Task: estimate the r2SCAN with HSE06 band edges result for Mg vacancy in MgPt3O6 (space group Cmmm) (in equilibrium with the phases into which the crystal would decompose) (remark: further charges may be stable).
Answer: formation energy with Fermi level in mid gap 1.46 eV

Task: estimate the r2SCAN+rVV10 with HSE06 band edges result for sodium on the potassium site (Na_K) in GaK6Na3Sb4 (space group P6_3/mmc) (optimal growth conditions for forming the defect) (remark: further charges may be stable).
Answer: formation energy with Fermi level in mid gap 0.17 eV